compound, space group, functional, result
Al1 Hf5 Zn4, "P4/mmm, #123", hybrid DFT (HSE06), volume of the conventional unit cell 181.4 Å³; number of atoms in the cell 10
Heusler Ru2TiSn, "Fm-3m, #225", DFT (r2SCAN), volume of the conventional unit cell (16 atoms) 244.3 Å³
CuSn4, Ccce, MACE-MPA-0 (machine-learned potential), volume of the conventional unit cell (Z = 4) 492.9 Å³
Cs2 S4 V1 Zn1, "Fddd, #70", r2SCAN+rVV10, volume of the conventional unit cell (64 atoms) 1896 Å³
AgC5N6H3, "P2_1/c, #14", DFT-LDA, volume of the conventional unit cell 581.6 Å³; number of atoms in the cell 60
ordered Hf0.5Zr0.5O2, "R-3m, #166", DFT (PBE), volume of the conventional unit cell (hexagonal axes) 199.8 Å³; number of atoms in the cell 18
Na2 Sb1 Te4 Y1, "P2/m, #10", PET-OMat-S (machine-learned potential), volume of the conventional unit cell (Z = 1) 258.7 Å³
Co1 Fe3 Ni1, "Fmm2, #42", MEAM (force field), volume of the conventional unit cell (Z = 4) 230.0 Å³
ordered In0.4Ga0.2Al0.4As, "Cm, #8", DFT (PBEsol), volume of the conventional unit cell (20 atoms) 497.0 Å³; volume per atom 24.85 Å³
InAlPSb, R3m, DFT-LDA, volume of the conventional unit cell (hexagonal axes) 316.9 Å³; number of formula units Z 3
Se5 Te1 Zr3, "P31m, #157", HSE06+D3(BJ), volume of the conventional unit cell (9 atoms) 221.9 Å³
rock-salt CdS, Fm-3m, revPBE+D3(BJ), volume of the conventional unit cell 157.5 Å³; number of atoms in the cell 8